Computed values

monoclinic Cd3ZnTeSSe2 in Cm / LDA / conventional cell volume 421.0 Å³ / number of formula units Z 2
GaAl3P3As in Amm2 / AM05 / unit cell volume 336.8 Å³ / number of atoms in the cell 16 / volume per atom 21.05 Å³
ThPd2Al3 in P6/mmm / r2SCAN / unit-cell volume (6 atoms) 108.7 Å³
Cr4Ga in I4/m / HSE06 / volume of the unit cell (10 atoms) 116.6 Å³
monoclinic K3AgMg2F9 in C2/m / r2SCAN / unit-cell volume (30 atoms) 413.7 Å³
orthorhombic Fe2SeTe in C222 / PBEsol / volume of the conventional unit cell 173.5 Å³ / number of atoms in the cell 8
orthorhombic Sc2PbSb in Cmcm / r2SCAN / conventional cell volume (Z = 4) 405.9 Å³
tetragonal niobium trialuminide (NbAl3) in I4/mmm / MACE-MPA-0 (machine-learned potential) / conventional cell volume 250.8 Å³ / number of formula units Z 4 / volume per atom 15.67 Å³
V6AuSi in Pm-3 / PBE / volume of the conventional unit cell 110.0 Å³ / number of formula units Z 1
Hf3ReSi3 in Cmcm / r2SCAN / volume of the conventional unit cell (28 atoms) 466.2 Å³ / volume per atom 16.65 Å³
cubic Li3In in Fm-3m / LDA / volume of the conventional unit cell (Z = 4) 269.4 Å³
cubic Ca2Ta2O6F in Fd-3m / PBEsol / unit cell volume (Z = 8) 1082 Å³ / volume per atom 12.30 Å³
tetragonal La2GaSn8 in P4/mmm / r2SCAN / volume of the unit cell 307.8 Å³ / number of formula units Z 1
orthorhombic Hf4Zr2GaBi2 in Amm2 / r2SCAN / cell volume V 399.9 Å³ / number of formula units Z 2
cubic ScMnNiPt in F-43m / r2SCAN / volume of the unit cell (Z = 4) 245.3 Å³
monoclinic cobalt monosilicide (CoSi) in P2_1/c / MS1 / cell volume 84.23 Å³ / number of formula units Z 4 / volume per atom 10.53 Å³